Calculated properties

compound, space group, system, method, remark, result
SrZr4(PO4)6, R-3, "O vacancy, site 18f at 0.0 0.18 0.09", r2SCAN with HSE06 band edges, -, "ZPL position for hole capture by a center of charge -1 5.65 eV; Franck–Condon shift for hole capture at charge -1 1.13 eV; average phonon energy ⟨ħω⟩ for hole trapping at a defect of charge -1 91 meV; classical hole capture barrier from the configuration coordinate diagram (initial charge -1) 4.50 eV; E_em (radiative h⁺ capture, initial charge -1) 4.52 eV; emission FWHM at 300 K for hole capture in charge state -1 0.78 eV"
columbite-type MgV2O6, -, "Cl incorporated on the O sublattice (Cl_O), site 8d at 0.1 0.4 0.05", r2SCAN with HSE06 band edges, further charges may be stable, "ZPL position for hole capture by a center of charge 0 2.63 eV; Franck–Condon shift for hole capture at charge 0 0.74 eV; average phonon energy ⟨ħω⟩ for hole trapping at a defect of charge 0 80 meV; HR factor S, lower limit (h⁺ capture, charge state 0) 9.3; classical hole capture barrier from the configuration coordinate diagram (initial charge 0) 1.20 eV; E_em (radiative h⁺ capture, initial charge 0) 1.89 eV"
2H-WS2, -, Ge incorporated on the S sublattice (Ge_S), hybrid DFT (HSE06), -, "ZPL position for hole capture by a center of charge -2 1.14 eV; Franck–Condon shift for hole capture at charge -2 0.14 eV; average phonon energy ⟨ħω⟩ for hole trapping at a defect of charge -2 23 meV; HR factor S, lower limit (h⁺ capture, charge state -2) 6.2; classical hole capture barrier from the configuration coordinate diagram (initial charge -2) 1.76 eV; E_em (radiative h⁺ capture, initial charge -2) 1.00 eV"
rhombohedral AlBiO3, #161, antisite Bi on the Al sublattice, r2SCAN with HSE06 band edges, further charges may be stable, "ZPL position for hole capture by a center of charge 0 2.32 eV; Franck–Condon shift for hole capture at charge 0 0.76 eV; average phonon energy ⟨ħω⟩ for hole trapping at a defect of charge 0 63 meV; HR factor S, lower limit (h⁺ capture, charge state 0) 12.1; classical hole capture barrier from the configuration coordinate diagram (initial charge 0) 0.79 eV; E_em (radiative h⁺ capture, initial charge 0) 1.55 eV"
Ag2Al2TeS3, C2, H at an interstitial site (H_i), r2SCAN with HSE06 band edges, -, no-phonon line energy for electron trapping by the defect in charge state 0 1.42 eV; reorganization energy for electron capture by the q = 0 defect 0.44 eV; mean phonon energy of the q → q − 1 electron-capture transition with q = 0 93 meV; classical nonradiative multiphonon (NMP) barrier for electron capture in charge state 0 0.54 eV; emission peak energy for radiative electron capture in charge state 0 0.97 eV; 300 K emission peak width (FWHM) for capture of a CBM electron by the 0 charge state 0.49 eV
Cu2CdGeSe3S, Cm, Ge monovacancy (V_Ge), r2SCAN with HSE06 band edges, -, no-phonon line energy for electron trapping by the defect in charge state +2 0.57 eV; reorganization energy for electron capture by the q = +2 defect 0.21 eV; mean phonon energy of the q → q − 1 electron-capture transition with q = +2 18 meV; lower bound on the electron–phonon coupling strength (Huang–Rhys S) for electron capture at defect charge +2 11.4; classical nonradiative multiphonon (NMP) barrier for electron capture in charge state +2 0.16 eV; emission peak energy for radiative electron capture in charge state +2 0.36 eV
alpha-CdP2, -, H at an interstitial site (H_i), r2SCAN with HSE06 band edges, -, no-phonon line energy for electron trapping by the defect in charge state 0 1.16 eV; reorganization energy for electron capture by the q = 0 defect 0.28 eV; mean phonon energy of the q → q − 1 electron-capture transition with q = 0 73 meV; classical nonradiative multiphonon (NMP) barrier for electron capture in charge state 0 0.70 eV; emission peak energy for radiative electron capture in charge state 0 0.89 eV; 300 K emission peak width (FWHM) for capture of a CBM electron by the 0 charge state 0.36 eV
Ga2Si2O7, P21/c, interstitial Ga, r2SCAN with HSE06 band edges, further charges may be stable, "ZPL position for hole capture by a center of charge +1 3.28 eV; Franck–Condon shift for hole capture at charge +1 1.84 eV; average phonon energy ⟨ħω⟩ for hole trapping at a defect of charge +1 52 meV; classical hole capture barrier from the configuration coordinate diagram (initial charge +1) 0.28 eV; E_em (radiative h⁺ capture, initial charge +1) 1.44 eV; emission FWHM at 300 K for hole capture in charge state +1 0.84 eV"
Zr2Pt2GaSb, I-42d, N incorporated on the Sb sublattice (N_Sb), r2SCAN with HSE06 band edges, -, "ZPL position for hole capture by a center of charge -1 0.78 eV; Franck–Condon shift for hole capture at charge -1 0.08 eV; E_em (radiative h⁺ capture, initial charge -1) 0.70 eV; emission FWHM at 300 K for hole capture in charge state -1 0.15 eV"
BaP4Te2, Pnma, H at an interstitial site (H_i), r2SCAN+rVV10 with HSE06 band edges, further charges may be stable, "ZPL position for hole capture by a center of charge -1 0.94 eV; Franck–Condon shift for hole capture at charge -1 0.31 eV; E_em (radiative h⁺ capture, initial charge -1) 0.63 eV; emission FWHM at 300 K for hole capture in charge state -1 0.35 eV"
BiF5, I4/m, Sb incorporated on the Bi sublattice (Sb_Bi), r2SCAN+rVV10 with HSE06 band edges, -, no-phonon line energy for electron trapping by the defect in charge state +1 2.72 eV; reorganization energy for electron capture by the q = +1 defect 1.73 eV; mean phonon energy of the q → q − 1 electron-capture transition with q = +1 47 meV; lower bound on the electron–phonon coupling strength (Huang–Rhys S) for electron capture at defect charge +1 36.6; classical nonradiative multiphonon (NMP) barrier for electron capture in charge state +1 0.14 eV; emission peak energy for radiative electron capture in charge state +1 0.99 eV
BaY2Si2O7F2, P-1, "N incorporated on the O sublattice (N_O), site 2i at 0.32 0.07 0.35", r2SCAN with HSE06 band edges, -, no-phonon line energy for electron trapping by the defect in charge state 0 4.68 eV; reorganization energy for electron capture by the q = 0 defect 1.41 eV; mean phonon energy of the q → q − 1 electron-capture transition with q = 0 75 meV; lower bound on the electron–phonon coupling strength (Huang–Rhys S) for electron capture at defect charge 0 18.7; emission peak energy for radiative electron capture in charge state 0 3.26 eV
ZnInGaO4, R3m, "As incorporated on the O sublattice (As_O), site 3a at 0 0 0.36", r2SCAN with HSE06 band edges, further charges may be stable, "ZPL position for hole capture by a center of charge -1 2.63 eV; Franck–Condon shift for hole capture at charge -1 0.64 eV; average phonon energy ⟨ħω⟩ for hole trapping at a defect of charge -1 50 meV; HR factor S, lower limit (h⁺ capture, charge state -1) 12.9; classical hole capture barrier from the configuration coordinate diagram (initial charge -1) 1.54 eV; E_em (radiative h⁺ capture, initial charge -1) 1.99 eV"
tetragonal MgF2, -, S incorporated on the F sublattice (S_F), r2SCAN with HSE06 band edges, further charges may be stable, ZPL position for hole capture by a center of charge -1 5.70 eV; average phonon energy ⟨ħω⟩ for hole trapping at a defect of charge -1 58 meV
AgBi2Se3Cl, P21/m, "Se monovacancy (V_Se), site 2e at 0.69 0.25 0.59", r2SCAN+rVV10 with HSE06 band edges, further charges may be stable, no-phonon line energy for electron trapping by the defect in charge state +1 0.85 eV; reorganization energy for electron capture by the q = +1 defect 0.89 eV
zinc-blende ZnS, F-43m, Si incorporated on the S sublattice (Si_S), DD-RSH-CAM, -, "ZPL position for hole capture by a center of charge -1 2.36 eV; Franck–Condon shift for hole capture at charge -1 0.50 eV; average phonon energy ⟨ħω⟩ for hole trapping at a defect of charge -1 25 meV; HR factor S, lower limit (h⁺ capture, charge state -1) 20.1; classical hole capture barrier from the configuration coordinate diagram (initial charge -1) 1.73 eV; E_em (radiative h⁺ capture, initial charge -1) 1.86 eV"
K2LiGaF6, Fm-3m, interstitial F (F_i), r2SCAN with HSE06 band edges, -, no-phonon line energy for electron trapping by the defect in charge state 0 5.45 eV; reorganization energy for electron capture by the q = 0 defect 2.73 eV; mean phonon energy of the q → q − 1 electron-capture transition with q = 0 50 meV; classical nonradiative multiphonon (NMP) barrier for electron capture in charge state 0 0.68 eV; emission peak energy for radiative electron capture in charge state 0 2.72 eV; 300 K emission peak width (FWHM) for capture of a CBM electron by the 0 charge state 1.01 eV
LiVO2(TeO3), P212121, Si incorporated on the vanadium sublattice (Si_V), r2SCAN with HSE06 band edges, -, no-phonon line energy for electron trapping by the defect in charge state 0 2.43 eV; reorganization energy for electron capture by the q = 0 defect 1.20 eV; mean phonon energy of the q → q − 1 electron-capture transition with q = 0 64 meV; lower bound on the electron–phonon coupling strength (Huang–Rhys S) for electron capture at defect charge 0 18.7; classical nonradiative multiphonon (NMP) barrier for electron capture in charge state 0 0.32 eV; emission peak energy for radiative electron capture in charge state 0 1.24 eV
monoclinic perovskite BiScO3, -, "F incorporated on the O sublattice (F_O), site 8f at 0.15 0.03 0.83", r2SCAN with HSE06 band edges, -, "ZPL position for hole capture by a center of charge 0 3.49 eV; Franck–Condon shift for hole capture at charge 0 1.72 eV; average phonon energy ⟨ħω⟩ for hole trapping at a defect of charge 0 29 meV; HR factor S, lower limit (h⁺ capture, charge state 0) 60.3; classical hole capture barrier from the configuration coordinate diagram (initial charge 0) 0.45 eV; E_em (radiative h⁺ capture, initial charge 0) 1.77 eV"
laurionite-type Pb(OH)I, -, O monovacancy (V_O), r2SCAN with HSE06 band edges, -, "ZPL position for hole capture by a center of charge -2 3.24 eV; Franck–Condon shift for hole capture at charge -2 0.71 eV; average phonon energy ⟨ħω⟩ for hole trapping at a defect of charge -2 35 meV; classical hole capture barrier from the configuration coordinate diagram (initial charge -2) 2.26 eV; E_em (radiative h⁺ capture, initial charge -2) 2.53 eV; emission FWHM at 300 K for hole capture in charge state -2 0.48 eV"
theta-Al2O3, C2/m, "Ti on Al's site, site 4i at 0.34 0 0.18", r2SCAN with HSE06 band edges, -, "ZPL position for hole capture by a center of charge 0 3.70 eV; Franck–Condon shift for hole capture at charge 0 1.14 eV; average phonon energy ⟨ħω⟩ for hole trapping at a defect of charge 0 86 meV; HR factor S, lower limit (h⁺ capture, charge state 0) 13.3; classical hole capture barrier from the configuration coordinate diagram (initial charge 0) 1.43 eV; E_em (radiative h⁺ capture, initial charge 0) 2.55 eV"
BiTa7O19, P-6c2, Sn on Bi's site, r2SCAN with HSE06 band edges, -, no-phonon line energy for electron trapping by the defect in charge state 0 2.41 eV; reorganization energy for electron capture by the q = 0 defect 1.09 eV; mean phonon energy of the q → q − 1 electron-capture transition with q = 0 56 meV; classical nonradiative multiphonon (NMP) barrier for electron capture in charge state 0 0.40 eV; emission peak energy for radiative electron capture in charge state 0 1.32 eV; 300 K emission peak width (FWHM) for capture of a CBM electron by the 0 charge state 0.65 eV
FeSbSe, P21/c, As incorporated on the Se sublattice (As_Se), r2SCAN with HSE06 band edges, "Its formation energy is below zero at every Fermi level, so either the crystal takes up this defect in bulk, or a competing phase that would limit it isn't listed", "ZPL position for hole capture by a center of charge -1 0.74 eV; Franck–Condon shift for hole capture at charge -1 0.10 eV; E_em (radiative h⁺ capture, initial charge -1) 0.64 eV; emission FWHM at 300 K for hole capture in charge state -1 0.17 eV"
orthorhombic MoO3, -, "O monovacancy (V_O), site 4c at 0.23 0.25 0.03", DD-RSH-CAM, further charges may be stable, "ZPL position for hole capture by a center of charge +1 2.57 eV; Franck–Condon shift for hole capture at charge +1 0.73 eV; average phonon energy ⟨ħω⟩ for hole trapping at a defect of charge +1 99 meV; HR factor S, lower limit (h⁺ capture, charge state +1) 7.4; classical hole capture barrier from the configuration coordinate diagram (initial charge +1) 1.16 eV; E_em (radiative h⁺ capture, initial charge +1) 1.84 eV"
SrGaTaO5, C2/c, Mg incorporated on the Ga sublattice (Mg_Ga), r2SCAN with HSE06 band edges, -, no-phonon line energy for electron trapping by the defect in charge state 0 4.08 eV; reorganization energy for electron capture by the q = 0 defect 1.56 eV; mean phonon energy of the q → q − 1 electron-capture transition with q = 0 51 meV; lower bound on the electron–phonon coupling strength (Huang–Rhys S) for electron capture at defect charge 0 30.4; classical nonradiative multiphonon (NMP) barrier for electron capture in charge state 0 1.02 eV; emission peak energy for radiative electron capture in charge state 0 2.52 eV
Cu2HfTe2S, C2/m, H at an interstitial site (H_i), r2SCAN with HSE06 band edges, -, no-phonon line energy for electron trapping by the defect in charge state +1 0.23 eV; reorganization energy for electron capture by the q = +1 defect 0.32 eV
Ba2ScSbO6, Fm-3m, N on O's site, r2SCAN with HSE06 band edges, -, no-phonon line energy for electron trapping by the defect in charge state 0 3.16 eV
Tb3WO6(BO3), P63, "O monovacancy (V_O), site 6c at 0.2 0.73 0.67", r2SCAN with HSE06 band edges, further charges may be stable, "ZPL position for hole capture by a center of charge +1 3.52 eV; Franck–Condon shift for hole capture at charge +1 1.48 eV; average phonon energy ⟨ħω⟩ for hole trapping at a defect of charge +1 55 meV; HR factor S, lower limit (h⁺ capture, charge state +1) 26.8; classical hole capture barrier from the configuration coordinate diagram (initial charge +1) 0.70 eV; E_em (radiative h⁺ capture, initial charge +1) 2.03 eV"
wurtzite MgTe, -, O incorporated on the Te sublattice (O_Te), r2SCAN+rVV10 with HSE06 band edges, -, "ZPL position for hole capture by a center of charge -1 2.99 eV; Franck–Condon shift for hole capture at charge -1 0.20 eV; average phonon energy ⟨ħω⟩ for hole trapping at a defect of charge -1 36 meV; HR factor S, lower limit (h⁺ capture, charge state -1) 5.5; classical hole capture barrier from the configuration coordinate diagram (initial charge -1) 9.91 eV; E_em (radiative h⁺ capture, initial charge -1) 2.79 eV"
KGeH3, P21/m, "H monovacancy (V_H), site 2e at 0.72 0.25 0.84", r2SCAN with HSE06 band edges, "From another starting structure this defect rearranged the whole cell, so a lower form exists, its energies are upper limits, and its levels may be wrong", "ZPL position for hole capture by a center of charge -1 2.20 eV; Franck–Condon shift for hole capture at charge -1 0.48 eV; average phonon energy ⟨ħω⟩ for hole trapping at a defect of charge -1 53 meV; HR factor S, lower limit (h⁺ capture, charge state -1) 9.1; classical hole capture barrier from the configuration coordinate diagram (initial charge -1) 1.54 eV; E_em (radiative h⁺ capture, initial charge -1) 1.72 eV"
cubic ZnIn2S4, Fd-3m, Zn monovacancy (V_Zn), r2SCAN with HSE06 band edges, further charges may be stable, "ZPL position for hole capture by a center of charge +1 1.36 eV; Franck–Condon shift for hole capture at charge +1 0.75 eV; average phonon energy ⟨ħω⟩ for hole trapping at a defect of charge +1 25 meV; HR factor S, lower limit (h⁺ capture, charge state +1) 30.6; classical hole capture barrier from the configuration coordinate diagram (initial charge +1) 0.12 eV; E_em (radiative h⁺ capture, initial charge +1) 0.61 eV"
monoclinic HfO2, P21/c, Pb on Hf's site, r2SCAN with HSE06 band edges, further charges may be stable, "ZPL position for hole capture by a center of charge -2 2.95 eV; Franck–Condon shift for hole capture at charge -2 0.81 eV; average phonon energy ⟨ħω⟩ for hole trapping at a defect of charge -2 65 meV; HR factor S, lower limit (h⁺ capture, charge state -2) 12.6; classical hole capture barrier from the configuration coordinate diagram (initial charge -2) 1.41 eV; E_em (radiative h⁺ capture, initial charge -2) 2.14 eV"